HSE06 + spin-orbit coupling predicts that CaAl2C2 (space group #164) has a undoped conductivity over relaxation time (a, 900 K) of 0.0012 ×10¹⁸ per Ω m s and a undoped conductivity over relaxation time (c, 900 K) of 0.00051 ×10¹⁸ per Ω m s.
DFT (r2SCAN) gives Sc3RhC4 (space group #12) a nearest neighbours (C–C) of 1.43 Å, a nearest neighbours (Rh–C) of 2.19 Å and a nearest neighbours (Sc–C) of 2.34 Å.
hybrid DFT (HSE06) predicts that H at an interstitial site (H_i) in hafnium trisulfide (space group #11) has a transition level above valence band (+1/-1) of 1.12 eV and a transition level below conduction band (+1/-1) of 0.85 eV.
DFT (r2SCAN) gives La2ScAu3Ga4 (space group #115) a plasma frequency of 3.66 eV, a rms Fermi velocity of 4.55 ×10⁵ m/s, a resistivity times mean free path of 18.1 ×10⁻¹⁶ Ω m², a lowest plasma frequency of 2.44 eV, a highest plasma frequency of 4.14 eV and a resistivity times mean free path along best axis of 14.9 ×10⁻¹⁶ Ω m².
DFT (r2SCAN) predicts that CaMg5Bi4 (space group P-3m1) has a shear modulus of 20 GPa and a Young's modulus of 51 GPa.
DFT (r2SCAN) gives zinc sulfide (space group #156) a strongest infrared line of 274 cm-1, a strongest infrared line's intensity of 337 km/mol, a total infrared intensity of 535 km/mol and a highest polar longitudinal frequency of 343 cm-1. In experiments on ZnS (cubic, F-43m), the zone-centre LO phonon is 43.2 meV, or 348 cm⁻¹.
DFT (r2SCAN) gives LuScAl2O6 (space group #146) a highest zone-centre vibration of the computed cell of 740.5 cm⁻¹ and an energy of mixing from LuSc3O6 and LuAl3O6 in the R3 structure of -21.34 meV/atom.
DFT (r2SCAN) predicts that the Mössbauer hyperfine parameters of 99Ru in CeLu3Ru3 (space group #160) has an isomer shift against Ru metal (Ru) of -0.11 mm/s, a quadrupole coupling (Ru) of 1.02 mm/s, a field gradient Vzz (Ru) of 13.1 ×10²¹ V/m² and a field gradient's asymmetry (Ru) of 0.23.
PET-OMAD-S (machine-learned potential) gives Be5Ti (space group #191) a bulk modulus of 118 GPa.
HSE06 + spin-orbit coupling predicts that copper germanium sulfide (space group #44) has a undoped conductivity over relaxation time (a, 600 K) of 0.035 ×10¹⁸ per Ω m s, a undoped conductivity over relaxation time (a, 900 K) of 0.53 ×10¹⁸ per Ω m s, a undoped conductivity over relaxation time (b, 600 K) of 0.0061 ×10¹⁸ per Ω m s, a undoped conductivity over relaxation time (b, 900 K) of 0.078 ×10¹⁸ per Ω m s, a undoped conductivity over relaxation time (c, 600 K) of 0.010 ×10¹⁸ per Ω m s and a undoped conductivity over relaxation time (c, 900 K) of 0.14 ×10¹⁸ per Ω m s.
r2SCAN shifted to the HSE06 gap predicts that RbErBeF6 (space group #11) has a refractive index at long wavelengths of 1.46, an electronic permittivity of 2.13, a refractive index at 589 nm of 1.46, a birefringence at long wavelengths of 0.012, a birefringence at 589 nm of 0.013 and a Abbe number of 120.
DFT-PBEsol gives MgYSn2 (space group #123) ([001]–[110] shear strain: +0.75%) a lowest optical phonon at the zone centre (negative if imaginary) of 85.77 cm⁻¹.
DFT (r2SCAN) predicts that Ti2MnPt9 (space group #123) has a plasma frequency of 3.28 eV, a rms Fermi velocity of 3.28 ×10⁵ m/s, a resistivity times mean free path of 17.3 ×10⁻¹⁶ Ω m², a lowest plasma frequency of 3.11 eV, a highest plasma frequency of 3.37 eV and a resistivity times mean free path along best axis of 16.4 ×10⁻¹⁶ Ω m².
DFT (r2SCAN) predicts that Heusler Pd2TiIn (111) (outermost layer half a plane of In, subsurface Pd) has a surface energy of 1.6 J/m².
DFT (r2SCAN) predicts that Y3Ag2In3 (space group #189) has a width of hyperbolic range of 0.00 eV and a mean interband ε2 from 800 to 2500 nm of 31.
DFT (r2SCAN) gives a Ti dopant on a Ta site (Ti_Ta) (next to 12 Co, 1 Ta and 3 W) in Ta3WCo8 (space group #156) (1 out of 9) a lattice constant a of 4.685 Å, a lattice constant c of 7.661 Å, a mean distance from the doped site to its 16 nearest neighbours of 2.764 Å and a change in volume per atom of -0.322 %.